DFT results

When VMo2NbC4 (Cmmm) is calculated with HSE12s, the unit-cell volume (Z = 2) is 158.5 Å³ and the volume per atom is 9.908 Å³.
We ran DFT (PBEsol) on orthorhombic PtSi (Pnma) and found that its conventional cell volume is 118.9 Å³ and its number of formula units Z is 4.